V5Au (Cmmm) / r²SCAN / E_f -0.1 eV/atom
monoclinic K₂GeSe₃ (C2/m) / r2SCAN+rVV10 / E_f -1.0 eV/atom
rhombohedral Y₅AlSb₆ (yttrium aluminum antimonide) (R3) / PBEsol / E_f -0.7 eV/atom
cubic Hf-Ni-Pd-Pb compound Hf₄NiPd₇Pb₄ (P-43m) / HSE06 / E_f -0.6 eV/atom
cubic Ag-In-Bi compound AgInBi (F-43m) / r²SCAN / E_f 0.1 eV/atom
tetragonal PaUSbN₂ (I4mm) / r²SCAN / E_f -1.6 eV/atom
Sc3GeO (Pm-3m) / r²SCAN / E_f -1.6 eV/atom
monoclinic Ti₂ZrMoC₄ (titanium zirconium molybdenum carbide) (C2/m) / rMS-RPBEl (remark: doubtful: it includes the strain energy of another functional's geometry) / E_f -0.7 eV/atom
orthorhombic K-Cu-Au compound K₃Cu₂Au₁₂ (Cmmm) / r²SCAN / E_f -0.2 eV/atom
Cu2HgSiSe4 (I-42m) / PBEsol / E_f -0.3 eV/atom
triclinic Cu₂Mg(PO₄)₂ (P1) / r²SCAN / E_f -2.1 eV/atom
orthorhombic SrCaMgPAs (Cmc2₁) / r²SCAN / E_f -1.3 eV/atom